{"formula": "Au(111) on BP(110) (zinc blende structure)", "xc": "r²SCAN+rVV10", "remark": "this method failed its lab check", "ideal work of separation (W_sep) [J m⁻²]": 2.02, "min(W_sep, 2γ_metal) [J m⁻²]": 2.02, "wetting angle [degrees]": 49}
{"formula": "Ti5Te4(100) on top of Pd2B(101)", "xc": "r²SCAN+rVV10", "separation work [J m⁻²]": 1.07, "minimum atom–atom distance between film and substrate [Å]": 2.44, "contact potential difference [eV]": -1.39}
{"formula": "LaRh(010) on top of Sc3InN(100)", "xc": "r²SCAN+rVV10", "separation work [J m⁻²]": 2.01, "minimum atom–atom distance between film and substrate [Å]": 2.67, "contact potential difference [eV]": -0.58}
{"formula": "HfTe3(001) on top of CdTe(110)", "xc": "r²SCAN+rVV10", "remark": "this method failed a lab check: work of separation", "separation work [J m⁻²]": 0.229}
{"formula": "Pt(100) on top of BeO2H2(001)", "xc": "r²SCAN+rVV10", "remark": "this method failed a lab check: work of separation", "separation work [J m⁻²]": 0.677}
{"formula": "W(110) on CaF2(110) (fluorite structure)", "xc": "r²SCAN+rVV10", "remark": "this method failed a lab check: a work of adhesion's change between two substrates", "ideal work of separation (W_sep) [J m⁻²]": 0.73, "min(W_sep, 2γ_metal) [J m⁻²]": 0.73, "wetting angle [degrees]": 145}
{"formula": "CdO(100) on top of BiO2(11-1)", "xc": "r²SCAN+rVV10", "separation work [J m⁻²]": 0.693, "minimum atom–atom distance between film and substrate [Å]": 2.26, "interface dipole barrier [eV]": -0.254}
{"formula": "ZnCl2(010) on top of Ca4Al6O13(100)", "xc": "r²SCAN+rVV10", "separation work [J m⁻²]": 1.17, "minimum atom–atom distance between film and substrate [Å]": 1.89, "interface dipole barrier [eV]": 2.23}
{"formula": "GdAlO3(100) on top of Y3TaO7(100)", "xc": "r²SCAN+rVV10", "separation work [J m⁻²]": 1.81, "minimum atom–atom distance between film and substrate [Å]": 1.91, "interface dipole barrier [eV]": 2.01}
{"formula": "P63/mmc GaSe(0001) on P63mc BeO(11-20)", "xc": "r²SCAN+rVV10", "separation work [J m⁻²]": 0.298, "minimum atom–atom distance between film and substrate [Å]": 3.10, "interface dipole barrier [eV]": -0.0616}
{"formula": "P63/mmc Pt2Si3(0001) on I-42d ZnSnP2(110)", "xc": "r²SCAN+rVV10", "remark": "this method failed a lab check: work of separation", "separation work [J m⁻²]": 1.46}
{"formula": "SrTl(110) on top of LiB3O5(100)", "xc": "r²SCAN+rVV10", "remark": "this method failed a lab check: work of separation", "separation work [J m⁻²]": 0.69}
{"formula": "t-HfO2(001) on top of Ba2OTe(001)", "xc": "r²SCAN+rVV10", "separation work [J m⁻²]": 0.76, "minimum atom–atom distance between film and substrate [Å]": 2.82, "interface dipole barrier [eV]": 1.75}
{"formula": "Pd(100) on top of hexagonal Si3N4(10-10)", "xc": "r²SCAN+rVV10", "remark": "this method failed a lab check: work of separation", "separation work [J m⁻²]": 2.68}
{"formula": "Pnma Sr2Sn(001) on Pnma SrCaSn(001)", "xc": "r²SCAN+rVV10", "separation work [J m⁻²]": 1.49, "minimum atom–atom distance between film and substrate [Å]": 3.22, "interface dipole barrier [eV]": -0.0514}
{"formula": "TiP2S6(100) on top of BeAl2O4(101)", "xc": "r²SCAN+rVV10", "separation work [J m⁻²]": 0.37, "minimum atom–atom distance between film and substrate [Å]": 1.87, "interface dipole barrier [eV]": 1.11}
{"formula": "Cd(0001)/MgB2(10−11)", "xc": "r²SCAN+rVV10", "ideal work of separation (W_sep) [J m⁻²]": 1.18, "min(W_sep, 2γ_metal) [J m⁻²]": 0.92, "wetting angle [degrees]": 0, "vertical distance across the interface [Å]": 2.52}
{"formula": "YGe3(001) on top of MgAg(111)", "xc": "r²SCAN+rVV10", "separation work [J m⁻²]": 1.77, "minimum atom–atom distance between film and substrate [Å]": 2.50, "contact potential difference [eV]": 0.27}
{"formula": "Pb(001)/Mo2B(101)", "xc": "r²SCAN+rVV10", "ideal work of separation (W_sep) [J m⁻²]": 2.25, "min(W_sep, 2γ_metal) [J m⁻²]": 0.93, "wetting angle [degrees]": 0, "vertical distance across the interface [Å]": 1.87}
{"formula": "ScGe2(010) on top of hexagonal GaN(11-20)", "xc": "r²SCAN+rVV10", "remark": "this method failed a lab check: work of separation", "separation work [J m⁻²]": 2.90}
{"formula": "Zr9S2(001) on top of Nb(100)", "xc": "r²SCAN+rVV10", "separation work [J m⁻²]": 3.79, "minimum atom–atom distance between film and substrate [Å]": 2.68, "contact potential difference [eV]": 0.00}
{"formula": "ZnSnSb2(110) on top of GaSb(110)", "xc": "r²SCAN+rVV10", "separation work [J m⁻²]": 1.34, "d_min across the interface [Å]": 2.59, "interface dipole potential step [eV]": 0.02}
{"formula": "P4/mmm MnPd(001) on P4/mmm TiAlN2(001) [rock salt (100)]", "xc": "r²SCAN+rVV10", "separation work [J m⁻²]": 2.97, "minimum atom–atom distance between film and substrate [Å]": 2.09, "contact potential difference [eV]": 2.66}
{"formula": "Ba3P4(110) on top of monoclinic Ga2O3(100)", "xc": "r²SCAN+rVV10", "separation work [J m⁻²]": 0.71, "minimum atom–atom distance between film and substrate [Å]": 2.36, "interface dipole barrier [eV]": -0.97}
{"formula": "I4/mcm Fe2B(101) on Pna21 MgSiN2(100)", "xc": "r²SCAN+rVV10", "remark": "this method failed a lab check: work of separation", "separation work [J m⁻²]": 2.22}
{"formula": "MgTi2O5(001) on top of MoO3(100)", "xc": "r²SCAN+rVV10", "separation work [J m⁻²]": 0.31, "minimum atom–atom distance between film and substrate [Å]": 2.16, "interface dipole barrier [eV]": -0.93}
{"formula": "F-43m ZnSe(100) on Cmcm Sr3Sn2O7(100)", "xc": "r²SCAN+rVV10", "separation work [J m⁻²]": 0.998, "minimum atom–atom distance between film and substrate [Å]": 1.93, "interface dipole barrier [eV]": 2.40}
{"formula": "NiSi2(111) on top of WS2(0001)", "xc": "r²SCAN+rVV10", "remark": "this method failed a lab check: work of separation", "separation work [J m⁻²]": 0.390}
{"formula": "Pd(111)/CaF2(111)", "xc": "r²SCAN+rVV10", "remark": "this method failed a lab check: a work of adhesion's change between two substrates", "ideal work of separation (W_sep) [J m⁻²]": 0.560, "min(W_sep, 2γ_metal) [J m⁻²]": 0.560, "wetting angle [degrees]": 135}
{"formula": "P63cm YInO3(11-20) on Cmc21 HfGeTe4(010)", "xc": "r²SCAN+rVV10", "separation work [J m⁻²]": 0.26, "minimum atom–atom distance between film and substrate [Å]": 3.09, "interface dipole barrier [eV]": 0.30}
{"formula": "Mg2Ge(110) on top of CuScS2(11-20)", "xc": "r²SCAN+rVV10", "separation work [J m⁻²]": 1.14, "minimum atom–atom distance between film and substrate [Å]": 2.38, "interface dipole barrier [eV]": -0.102}
{"formula": "WN(10-10) on top of MnPt(001)", "xc": "r²SCAN+rVV10", "separation work [J m⁻²]": 2.87, "minimum atom–atom distance between film and substrate [Å]": 2.17, "contact potential difference [eV]": 0.54}